First-principles data

* BaPd₂Ga₂Al (Cmcm, orthorhombic): r²SCAN Ba 5p orbital occupancy per atom 5.9, Ba 5p-band center vs. E_F (occupied states) -13.70 eV, Pd 4d orbital occupancy per atom 9.3, Pd 4d-band center vs. E_F (occupied states) -3.62 eV, Ga 4s orbital occupancy per atom 1.2, Ga 4s-band center vs. E_F (occupied states) -6.43 eV
* zinc-blende CdS, S antisite on the Cd site: r2SCAN with HSE06 band edges (remark: further charges may be stable) number of unpaired electrons in the +2 charge state 0.00, number of unpaired electrons in the +1 charge state 1, number of unpaired electrons in the 0 charge state 0.00
* TaMoN (P4/nmm, tetragonal): r²SCAN pressure coefficient dω/dp of the highest optical phonon 3.3 cm-1/GPa, mode Grüneisen parameter γ of the highest optical phonon 1.78, minimum mode Grüneisen parameter for frequencies at or above 50 cm-1 1.1, K 321 GPa
* Zr₂NiZn₆ (P3̄m1, trigonal): r²SCAN theoretical band-gap energy 0.00 eV
* TiMnRhGe (F4̄3m, cubic), -1.6% equibiaxial strain in (001): PBEsol (remark: doubtful: the gap is so narrow that the bands may be crossed or inverted) theoretical band-gap energy 0.06 eV
* Cu₂CdSiTe₂Se₂ (Fmm2, orthorhombic), (010) facet, half a layer of Cu termination above Te, from the bulk band edges: r2SCAN+rVV10 surface ionization potential (IP) 5.10 eV
* Li₃TaSe₂Te₂ (Cmm2, orthorhombic), +0.75% strain applied along the [010] axis: PET-OMat-S (machine-learned potential) elastic strain energy 0.060 meV/atom, tension-positive uniaxial stress 0.078 GPa
* Cu₇Mn₁₁O₂₄ (C2/m, monoclinic): r2SCAN+U mean atoms-in-molecules (AIM) basin volume for Cu 11.9 Å3, mean atoms-in-molecules (AIM) basin volume for Mn 7.3 Å3, mean atoms-in-molecules (AIM) basin volume for O 11.4 Å3
* Li₂ZnSiO₄ (Pmn2₁, orthorhombic): r²SCAN ΔE(VB1–VB2) 0.08 eV
* K₂CaIBr₃ (Cm, monoclinic), +1% strain applied along the [010] axis: PBEsol elastic strain energy 0.301 meV/atom, tension-positive uniaxial stress 0.283 GPa
* Bi₂Ti₂O₇ (Ima2, orthorhombic): HSE06 theoretical band-gap energy 3.75 eV; vs expt.: Bi2Ti2O7 (Fd-3m): band gap = 3.0 eV
* zinc-blende MgSe, +1.5% equibiaxial strain in (001): HSE06 theoretical E_g (direct) 3.513 eV; vs expt.: unstrained MgSe (zincblende, F-43m): band gap = 4.0 eV
* ScZr2Pd3 (P4/mmm): r²SCAN CIELAB lightness L* 78, CIELAB a* (+ red, − green) 8, b* coordinate in CIELAB colour space 32, colour coordinate C* (CIELAB) 33
* ScTi₂Nb (P4/mmm, tetragonal): r²SCAN real part ε_1 of the complex permittivity for 633 nm light 0.48, optical dielectric constant (imaginary part, 633 nm) 18
* Ag3In8Ga (C2), (11-1) surface: PBEsol γ_surf 0.63 J/m²
* Sr₂GaAlSe₅ (Cmc2₁, orthorhombic), Ga antisite on the Sr site, 4a site (0, 0.12, 0.38), most favorable growth conditions for the defect: r2SCAN+rVV10 with HSE06 band edges (remark: further charges may be stable) energy of formation for net charge +1 with the electron chemical potential at the VBM 0.29 eV, energy of formation for net charge 0 with the electron chemical potential at the VBM 1.57 eV, energy of formation for net charge -1 with the electron chemical potential at the VBM 2.49 eV
* Ta₂CrMn₃ (R3̄m, rhombohedral): r²SCAN (remark: doubtful) DOS within ~0.4 eV of E_F 0.751 states/eV per atom, spin polarization near the Fermi level 25.40 %, highest spin magnetic moment among all atomic sites 2.335 Bohr magnetons
* CuAl₅S₈ thiospinel: r2SCAN's bands fitted to HSE06's (with spin-orbit coupling) HSE06 band gap of the underlying bands, including spin–orbit coupling 2.48 eV
* 3R beta-In₂Se₃: r2SCAN+rVV10 formation energy from the elements -0.66 eV/atom; vs expt.: In2Se3 (hexagonal): formation enthalpy = -343 kJ/mol
* Mg4IrRhSn2 (P-6m2), neutral Sn vacancy (next to 3 Rh), 32-atom cell: r2SCAN+SOC DOS within ~0.4 eV of E_F 0.423 states/eV per atom
* Ca₅(BO₃)₃F (Cm, monoclinic): r2SCANh (remark: without LO-TO splitting) highest Γ-point phonon frequency 1360 cm-1
* Y₃Pd₂Zn (P4/mmm, tetragonal): r²SCAN (remark: metallic, and in good metals electrons carry most of the heat) κ_el at 300 K from the Wiedemann–Franz relation 31 W/(m K), bulk-to-shear modulus ratio 2.54, longitudinal speed of sound 4.31 km/s, transverse speed of sound 2.19 km/s, Debye-averaged speed of sound 2.45 km/s, T_Debye 262 K, minimum lattice contribution to the thermal conductivity 0.62 W/(m K)
* NaLiGa₂Cl₈ (I4̄m2, tetragonal): r2SCAN+rVV10 formation energy from the elements -1.62 eV/atom
* In₂Te₂Se (Cc, monoclinic): r2SCAN+rVV10 density ρ 5.52 g/cm^3, E_hull (compound itself excluded from the hull) 11 meV/atom, cohesive energy of the solid 3.09 eV/atom